Calculated properties

formula  space group  method  remark  result
boron fluoride oxide (BOF)  Pnma, orthorhombic  r2SCAN  -  magnetic moment per formula unit 0.00 μB
MnPdPtO6  P312, trigonal  rMGGAC  another spin order may be lower  total spin moment 3.00 μB per formula unit
RaTh2Au2Si4  P-6m2, hexagonal  PBE  -  net moment per formula unit 0.00 μB
ScMn6Ga4Ge2  P6/mmm, hexagonal  r2SCAN  -  magnetic moment 0.00 μB per formula unit
Ba2Mn2SbAsF2  Pmma  r2SCAN  -  net moment 0.00 μB/formula unit
YCo2P2  I4/mmm, tetragonal  PBEsol  other calculations of this phase find no net moment  total spin moment per formula unit 1.18 μB
pyrochlore lutetium dititanate  Fd-3m, cubic  HSEsol  -  total spin moment 0.00 μB per formula unit
W2RhPt3  C2, monoclinic  r2SCAN  -  total spin moment 0.00 μB/formula unit
CsNdO2  R-3m, rhombohedral  OFR2  another spin order may be lower  total magnetic moment per formula unit 3.0 μB
RbAu5  P6/mmm, hexagonal  r2SCAN  -  total magnetic moment per formula unit 0.00 μ_B
Ca2MnN3  C2/c  PBE  -  magnetic moment per formula unit 0.00 μB
ZnNbF6  P42/m  r2SCAN  the magnetic order is undecided  magnetic moment 1.00 μB/formula unit